Simulation summary

Calculations on NaN3 (I4/mcm) (element: Na) with PBEsol, harmonic, at constant volume yield an isochoric heat capacity at T = 298 K from harmonic lattice dynamics (DFT-PBEsol) of 72.0 J/(mol K). In experiments on NaN3 (R-3m), the heat capacity is 76.6 J/(mol K) (298 K).